Calculated properties

1. monolayer PtSe2 on Al(100): r2SCAN+rVV10 with HSE06 band edges (remark: this method failed a lab check: a barrier's change between two contacts, against spectra) n-type Schottky barrier height 0.939 eV, p-type Schottky barrier height 0.802 eV
2. CoAl (100) on LiCoO₂ (101̄4): r2SCAN+rVV10 with HSE06 band edges (remark: this method failed a lab check: a barrier's change between two metals on one substrate) n-type Schottky barrier height 1.19 eV, p-type Schottky barrier height 3.07 eV
3. P4/mbm V3B2(100) on P3121 Te(10-10): r2SCAN+rVV10 with HSE06 band edges (remark: this method failed a lab check: a barrier's change between two metals on one substrate) n-type Schottky barrier height 0.250 eV, p-type Schottky barrier height 0.162 eV
4. Cu<sub>3</sub>Au(100)/Ca<sub>3</sub>BN<sub>3</sub>(110) contact: r2SCAN+rVV10 with HSE06 band edges (remark: this method failed a lab check: a barrier's change between two metals on one substrate) n-type Schottky barrier height 0.46 eV, p-type Schottky barrier height 0.83 eV
5. Pt3Pb on β-Ga2O3(100): r2SCAN with HSE06 band edges (remark: this method failed its lab check) n-type Schottky barrier height 0.66 eV, p-type Schottky barrier height 3.52 eV
6. Au(111) on top of TeO<sub>2</sub>(100) (paratellurite structure): r2SCAN+rVV10 with HSE06 band edges n-type Schottky barrier height 2.42 eV
7. V<sub>2</sub>Ga<sub>5</sub>–Ge(110) interface: r2SCAN with HSE06 band edges (remark: this method failed its lab check) n-type Schottky barrier height 0.53 eV, p-type Schottky barrier height 0.12 eV
8. V<sub>5</sub>Si<sub>3</sub>(110)/SiC(100) [F-43m] contact: r2SCAN+rVV10 with HSE06 band edges (remark: this method failed a lab check: a barrier's change between two metals on one substrate) n-type Schottky barrier height 0.50 eV, p-type Schottky barrier height 1.73 eV
9. Al(100)/KO(110) contact, coincidence cell 4: r2SCAN+rVV10 with HSE06 band edges (remark: this method failed a lab check: a barrier's change between two metals on one substrate) n-type Schottky barrier height 1.76 eV, p-type Schottky barrier height 2.48 eV
10. Pt(111)/Sr<sub>4</sub>P<sub>2</sub>O(101) contact: r2SCAN+rVV10 with HSE06 band edges (remark: this method failed a lab check: a barrier's change between two metals on one substrate) n-type Schottky barrier height 0.101 eV, p-type Schottky barrier height 1.80 eV
11. YTe–GaN(000-1) interface: r2SCAN with HSE06 band edges (remark: this method failed its lab check) n-type Schottky barrier height 0.04 eV, p-type Schottky barrier height 3.12 eV
12. monolayer SnSe on 1T-TaS2: r2SCAN+rVV10 with HSE06 band edges (remark: this method failed a lab check: a barrier's change between two contacts, against spectra) n-type Schottky barrier height 1.453 eV, p-type Schottky barrier height 0.092 eV